r2SCAN meta-GGA predicts that La2Ni4ZnGa3 in P-4m2 has a conventional cell volume of 172.8 Å³ and a number of formula units Z of 1. DFT (PBE) gives ordered Ba0.5Sr0.5TiO3 in Imm2 a conventional cell volume of 258.5 Å³ and a number of atoms in the cell of 20. r2SCAN meta-GGA gives GaInNSb in Pmn2_1 a conventional cell volume (8 atoms) of 169.7 Å³ and a volume per atom of 21.21 Å³. SevenNet-0 (machine-learned potential) predicts that Al2Nb in P6/mmm (remark: doubtful: it relaxed to a cell whose proportions differ from the given one's by over 8%) has a conventional cell volume (3 atoms) of 49.59 Å³. SevenNet-0+D3(BJ) (machine-learned potential) predicts that scandium tantalate in P2_1 has a conventional cell volume of 131.1 Å³ and a number of formula units Z of 2. PET-OMat-S (machine-learned potential) gives La2RuPd in Amm2 a conventional cell volume (8 atoms) of 196.5 Å³ and a volume per atom of 24.57 Å³. DFT-LDA predicts that CdCuAgSiTe4 in I-4 has a conventional cell volume (16 atoms) of 449.5 Å³. SG4 predicts that B5N4P in I-4m2 has a conventional cell volume of 136.0 Å³ and a number of formula units Z of 2. r2SCAN+rVV10 gives GeBi2Te4 in R3m a conventional cell volume (hexagonal axes, Z = 3) of 685.0 Å³ and a volume per atom of 32.62 Å³. r2SCAN meta-GGA gives Ti5Zr2C3N4 in R3m a conventional cell volume (hexagonal axes, 42 atoms) of 445.1 Å³. rVV10 gives PtWS3Te in P3m1 a conventional cell volume of 127.9 Å³ and a number of atoms in the cell of 6. HSE12s gives CdAg2AuSc4 in R-3m a conventional cell volume (hexagonal axes) of 494.0 Å³ and a number of atoms in the cell of 24.